## ZrAu2 (I4/mmm)
r²SCAN results
maximum spin moment within an atomic sphere: 0.22 μB

## Ba2Zn2In (Immm)
r²SCAN results
shear modulus G: 14.3 GPa
E: 36.5 GPa
Poisson's coefficient ν: 0.27
crystal density: 5.45 g/cm^3
modulus of hydrostatic compression: 25.7 GPa
universal anisotropy index A^U: 1.7

## Sn$_{2}$PdSrSi (#107)
r²SCAN results
shear modulus G: 30.4 GPa
E: 80.0 GPa
Poisson's coefficient ν: 0.32
crystal density: 6.50 g/cm^3
modulus of hydrostatic compression: 72.0 GPa
universal anisotropy index A^U: 0.19

## interface between diplatinum silicide and silicon(110)
r²SCAN with HSE06 band edges results
Schottky barrier to the conduction band: 0.719 eV
Schottky barrier to the valence band: 0.400 eV
experiment: Pt2Si on Si: Schottky barrier for electrons 0.79 eV (n-type)